LaAuSnTe3 (Cmcm) by r2SCAN+rVV10 -> normalized first moment of the occupied Sn 5s projected density of states about the VBM -6.36 eV, electron occupation of the 5p subshell per tin atom 1.8, electron occupation of the 5s subshell per tellurium atom 1.8, normalized first moment of the occupied Te 5s projected density of states about the VBM -11.15 eV, electron occupation of the 5p subshell per tellurium atom 4.4, normalized first moment of the occupied Te 5p projected density of states about the VBM -2.56 eV
rhombohedral Cd3SnBr8 (R-3m, rhombohedral) by r2SCAN+rVV10 -> normalized first moment of the occupied Br 4p projected density of states about the VBM -2.63 eV
Ba2BePaS5 (P21) by r2SCAN+rVV10 -> normalized first moment of the occupied S 3p projected density of states about the VBM -3.40 eV
orthorhombic Ba3GaSb3 (Pnma, orthorhombic) by r2SCAN+rVV10 -> normalized first moment of the occupied Sb 5s projected density of states about the VBM -8.34 eV, electron occupation of the 5p subshell per antimony atom 4.5, normalized first moment of the occupied Sb 5p projected density of states about the VBM -1.36 eV
rock-salt PbTe by r2SCAN+rVV10 -> normalized first moment of the occupied Te 5p projected density of states about the VBM -2.03 eV
rhombohedral Cs6PbCl8 (R-3, rhombohedral) by r2SCAN+rVV10 -> normalized first moment of the occupied Cl 3p projected density of states about the VBM -1.12 eV
orthorhombic CuAsS2 (Pnma, orthorhombic) by r2SCAN+rVV10 -> normalized first moment of the occupied S 3p projected density of states about the VBM -4.20 eV
FeSn3Se (Pm-3m) by DFT-r2SCAN -> normalized first moment of the occupied Se 4p projected density of states about the VBM -1.60 eV